First-principles data

Pt4Al3Ge (Pm) | PBEsol (remark: doubtful: the cell and its end members may not have kept one structure) | energy of mixing from PtGe and PtAl in the Pnma structure 4.841 meV/atom